Simulation summary

At the r²SCAN level, AgNi$_{2}$VS$_{4}$ (silver nickel vanadium sulfide) (space group #111) (-1.2% uniaxial strain along [110]) shows a min. optical phonon freq. at Γ (imag. as negative) of 57.10 cm^-1.

At the r2SCAN+rVV10 level, InSn(BF$_{4}$)F$_{2}$ (space group #5) shows a computed minimum vertical band gap in the presence of SOC of 3.64 eV.

At the r2SCAN+U+rVV10 level, MnRhO2(SeO3) (space group P21/c) shows a ρ$_{calc}$ of 5.74 g/cm3, a formation energy ΔE$_{cp}$ relative to the most competing phases of 25 meV atom⁻¹ and a Fermi-level density of states of 0.21 per eV per atom.

At the r2SCAN with HSE06 band edges level, As on the Zn site (AsZn) in SrZn$_{2}$As$_{2}$ (strontium zinc arsenide) (space group #164) (in the growth that favours it most) (remark: further charges may be stable) shows a formation energy (charge +2, Fermi level at VBM) of 1.62 eV, a formation energy (charge +1, Fermi level at VBM) of 1.27 eV, a formation energy (charge 0, Fermi level at VBM) of 1.88 eV, a formation energy (charge -1, Fermi level at VBM) of 2.49 eV, a formation energy (charge -2, Fermi level at VBM) of 3.97 eV and a formation energy (charge -3, Fermi level at VBM) of 5.39 eV.

At the r²SCAN level, CuGeBiTe (space group R3m) shows a min. optical phonon freq. at Γ (imag. as negative) of 35.80 cm^-1.

At the r²SCAN level, a self-trapped electron in SrMgNiH4 (space group P213) (remark: no self-trapped carrier was found) shows an energy gain of the trapped state over the delocalized state of 0.00 eV.

At the Boltzmann equation in the hybrid HSE06 level, Mg$_{3}$Nb$_{2}$O$_{8}$ (magnesium niobium oxide) (space group #15) (temperature: 300) shows a direction-averaged lattice thermal conductivity κ$_{lat}$ at 300 K from the HSE06 phonon BTE of 5.10 W/(m·K), a lattice contribution to the thermal conductivity at 300 K, minimized over direction (Boltzmann equation, HSE06 hybrid functional) of 4.14 W/(m·K), a ratio of maximum to minimum directional lattice thermal conductivity at 300 K from the Boltzmann transport equation with HSE06 of 1.53, an avg. phonon linewidth/frequency (300 K, BTE, HSE06) of 1.80 % and a proportion of lattice thermal conductivity due to interband phonon tunnelling at 300 K (Boltzmann transport, HSE06) of 13.00 %.

At the r²SCAN level, intermetallic Fe$_{5}$Co$_{3}$ (space group #229) shows a mean net atomic charge of Fe from Bader analysis of 0.16 e and a mean net atomic charge of Co from Bader analysis of -0.26 e.